| formula | symmetry | theory | result |
|---|---|---|---|
| intermetallic La2In2Sn | C2/m | DFT-r2SCAN | imaginary part of the interband dielectric function at 3 eV 14; imaginary part of the interband dielectric function at 5 eV 8.1 |
| intermetallic NbVIrPt | Pmmm | DFT-r2SCAN | imaginary part of the interband dielectric function at 0.5 eV 62; imaginary part of the interband dielectric function at 0.75 eV 43; imaginary part of the interband dielectric function at 1 eV 36; imaginary part of the interband dielectric function at 1.25 eV 30; imaginary part of the interband dielectric function at 1.5 eV 32; imaginary part of the interband dielectric function at 2 eV 31 |
| Pt5Cu2Al | Pbam | DFT-r2SCAN | imaginary part of the interband dielectric function at 0.5 eV 112; imaginary part of the interband dielectric function at 0.75 eV 89; imaginary part of the interband dielectric function at 1 eV 68; imaginary part of the interband dielectric function at 1.25 eV 45; imaginary part of the interband dielectric function at 1.5 eV 32; imaginary part of the interband dielectric function at 2 eV 20 |
| Ca2Au3ZnSn4 | P-4m2 | DFT-r2SCAN | imaginary part of the interband dielectric function at 3 eV 17; imaginary part of the interband dielectric function at 5 eV 5.0 |
| intermetallic CaCoZn2Ga | P4/mmm | DFT-r2SCAN | imaginary part of the interband dielectric function at 0.5 eV 11; imaginary part of the interband dielectric function at 0.75 eV 7.1; imaginary part of the interband dielectric function at 1 eV 8.9; imaginary part of the interband dielectric function at 1.25 eV 13; imaginary part of the interband dielectric function at 1.5 eV 14; imaginary part of the interband dielectric function at 2 eV 23 |
| intermetallic Sr2PtIn2 | C2/m | DFT-r2SCAN | imaginary part of the interband dielectric function at 0.5 eV 63; imaginary part of the interband dielectric function at 0.75 eV 38; imaginary part of the interband dielectric function at 1 eV 29; imaginary part of the interband dielectric function at 1.25 eV 18; imaginary part of the interband dielectric function at 1.5 eV 12; imaginary part of the interband dielectric function at 2 eV 14 |
| yttrium silver aluminum germanide (Y3AgAl3Ge2) | P-62m | DFT-r2SCAN | imaginary part of the interband dielectric function at 3 eV 18; imaginary part of the interband dielectric function at 5 eV 6.8 |
| calcium iridium oxide (Ca2Ir3O8) | R-3m | DFT-r2SCAN | imaginary part of the interband dielectric function at 3 eV 1.1; imaginary part of the interband dielectric function at 5 eV 2.0 |